With HSE06 + spin-orbit coupling, we obtain for InP/In0.125Al0.875As on InP(110) a ΔE_c (second layer relative to the first layer) of 0.546 eV, a ΔE_v (first layer relative to the second layer) of -0.120 eV, a calculated E_g(first layer) of 1.384 eV and a calculated E_g(second layer) of 1.810 eV.
Calculations on C4H16N10O6Se (No. 2) with r²SCAN+rVV10 yield a minimum H–O interatomic distance of 0.98 Å, a minimum H–N interatomic distance of 1.01 Å, a minimum C–N interatomic distance of 1.31 Å and a minimum O–Se interatomic distance of 1.64 Å.
With DFT (r2SCAN), we obtain for NbV3C2As2 (No. 156) an imaginary part of the dielectric constant due to interband transitions at 3 eV of 11 and an imaginary part of the dielectric constant due to interband transitions at 5 eV of 13.
With DFT (r2SCAN), we obtain for Ca2Ir3PdAs4 (No. 115) a principal component of the electric field gradient at the calcium site of -0.42 ×10²¹ V/m², a Ca-site field-gradient asymmetry parameter of 0.12, a size of the Ca NMR quadrupolar coupling C_Q of 0.417 MHz and a Ca NQR frequency ν_NQR (highest line) of 0.089 MHz.
Calculations on Fm-3m VN(100) on I-42d CuAlS2(110) with r²SCAN+rVV10 yield a closest atomic contact across the interface of 1.91 Å and a potential step due to the interface dipole of -1.39 eV.
With r²SCAN+rVV10, we obtain for amorphous Ge24In20Te56 (remark: a learned potential made the glass; this method failed its lab check; its conductivities tend to be low) a harmonic Allen-Feldman heat conductivity at room temperature of 0.155 W m-1 K-1 and a thermal diffusivity at room temperature of 0.124 mm²/s.
Calculations on Ga2AlTe4 (No. 39) with PET-OMat-S (machine-learned potential) yield an atomic volume of 34 Å3/atom.
Calculations on strontium tantalum oxynitride (SrTaO2N) (No. 7) with DFT (r2SCAN) yield a minimum Ta–N interatomic distance of 1.89 Å, a minimum Ta–O interatomic distance of 2.00 Å and a minimum Sr–O interatomic distance of 2.54 Å.
Calculations on Cu3TaS4(110) (P-43m)/La2Zr2O7(110) (Fd-3m) with r²SCAN+rVV10 with HSE06 band edges yield a ΔE_v (film relative to the substrate) of 2.13 eV and a ΔE_c (film relative to the substrate) of -0.57 eV.
Calculations on CsRbS (No. 166) with PET-OMAD-S (machine-learned potential) yield an elastic stiffness constant C44 of 7.80 GPa, a Poisson's ratio from the Hill-averaged bulk and shear moduli of 0.333, a polycrystalline P-wave velocity of 2.621 km s⁻¹, a transverse acoustic velocity v_T in polycrystalline form of 1.313 km s⁻¹ and a Debye temperature Θ_D from the average sound velocity of 127.9 K.
With hybrid DFT (HSE06), we obtain for Zr2N2Se (No. 194) ((0001) in-plane biaxial strain of -0.5%) a calculated energy gap of 1.1 eV.
With r²SCAN+rVV10, we obtain for a neutral S antisite on the Se site (S_{Se}) in MgPbSSe (No. 187) (32-atom supercell, referenced to the pure elements) an E_f of -0.3 eV.
Calculations on HfTaSe4 (P2/m) with r²SCAN+rVV10 yield a bandgap calculated with spin–orbit coupling (SOC) of 0.00 eV.
With DFT (r2SCAN), we obtain for Ti3Pd2Al2 (R-3m) a calculated energy gap of 0.0 eV.
With TM, we obtain for NbNi2 (Immm) a density of states within about 0.2 eV of the Fermi energy of 0.731 states/eV per atom and an average Fermi velocity of 3.775 10⁵ m/s.
With r²SCAN with HSE06 band edges, we obtain for a W substitutional on Ta (W_{Ta}) in aluminum orthotantalate (AlTaO4) (No. 12) an unpaired-spin count for q = +1 of 0.00 and an unpaired-spin count for q = 0 of 1.
Calculations on orthorhombic YFeO3 (Pnma) with r²SCAN+U (remark: the highest of several in any direction; with HSE06's ε∞) yield a LO phonon frequency at Γ of 673 1/cm.
Calculations on Ba2IrNiO6 (No. 139) (cell parameters taken from Sr2IrNiO6) with DFT (PBEsol) yield a spin polarisation near the Fermi level of 39.54 %.
With DFT (r2SCAN), we obtain for MnNi3 (No. 139) a bulk modulus B of 189 GPa.
Calculations on CsCeF5 (Immm) with r²SCAN shifted to the HSE06 gap yield an a-axis refractive index at 589 nm of 1.38, a n_b(589 nm) of 1.44 and a refractive index along the c axis at 589 nm of 1.45.
Calculations on Tl2TiGe3O9 (No. 176) with DFT (r2SCAN) yield a bulk modulus B of 75 GPa.
With DFT (r2SCAN), we obtain for the CsVCl6 (010) surface (No. 12) (6.9-Å-thick slab) a calculated energy gap of 1.2 eV.
Calculations on Y2RuZn4 (No. 129) with DFT (r2SCAN) yield a modulus of rigidity of 54 GPa and a Young's modulus of elasticity of 137 GPa.
Calculations on VMoN2 (No. 149) with TPSS yield a density of states within about 0.4 eV of the Fermi energy of 0.479 states/eV per atom.